Calculated properties

- Sn$_{3}$SiGe$_{4}$ (P3m1): LDA conventional cell volume 211.9 Å³, number of formula units Z 1, volume per atom 26.49 Å³